DFT results

* a-Ge21Mo79: r²SCAN (remark: a learned potential made the glass; some cells are partly ordered; this method failed its lab check) κ_e + κ_L at 600 K 11.4 W m⁻¹ K⁻¹
* amorphous Mo54B40W6: r²SCAN (remark: a learned potential made the glass; this method failed its lab check) κ_e + κ_L at 100 K 2.04 W m⁻¹ K⁻¹, κ_e + κ_L at 150 K 2.91 W m⁻¹ K⁻¹, κ_e + κ_L at 200 K 3.74 W m⁻¹ K⁻¹, κ_e + κ_L at 250 K 4.56 W m⁻¹ K⁻¹, κ_e + κ_L at 400 K 7.05 W m⁻¹ K⁻¹, κ_e + κ_L at 500 K 8.72 W m⁻¹ K⁻¹
* a-Ni0.5W0.5: r²SCAN (remark: a learned potential made the glass; this method failed its lab check) κ_e + κ_L at 100 K 2.26 W m⁻¹ K⁻¹, κ_e + κ_L at 150 K 3.22 W m⁻¹ K⁻¹, κ_e + κ_L at 200 K 4.14 W m⁻¹ K⁻¹, κ_e + κ_L at 250 K 5.04 W m⁻¹ K⁻¹, κ_e + κ_L at 400 K 7.74 W m⁻¹ K⁻¹, κ_e + κ_L at 500 K 9.55 W m⁻¹ K⁻¹